Simulation summary

Compound, Symmetry, Case, Method, Result
tetragonal Ba2 La1 Pd4 Sn3, "P4̄m2, no. 115", -, r2SCAN meta-GGA, volume-normalized absorption cross section of a small nanosphere in water (400–700 nm) 23 μm²/μm³; volume-normalized absorption cross section of a small nanosphere in water (700–1350 nm) 8.0 μm²/μm³
CoPd2Al3, P4/mmm, -, r2SCAN meta-GGA, mass per unit volume 7.32 g cm⁻³
trigonal As1 Be1 H1 Sr1, "P3m1, no. 156", "(112̄0) slab, film 5.9 angstroms in thickness", r2SCAN meta-GGA, specific surface energy 0.84 J/m^2
V2Rh9Ir, P4/mmm, -, r2SCAN meta-GGA, minimum Rh–Rh interatomic distance 2.66 Å; nearest-neighbour V–Rh distance 2.66 Å; nearest-neighbour Rh–Ir distance 2.68 Å